DFT results

When SbAs9Cl26 (space group #2) is calculated with rev-vdW-DF2, the heat of formation is -0.8 eV atom⁻¹.